{"formula": "CoSbF6", "sg": "P-3", "xc": "r²SCAN+U+rVV10", "cell volume V [Å³]": 449.9, "number of formula units Z": 4}
{"formula": "Ni₆KN₂", "sg": "Fd-3m", "xc": "r²SCAN+rVV10", "cell volume V [Å³]": 937.4, "number of formula units Z": 8, "volume per atom [Å³]": 13.02}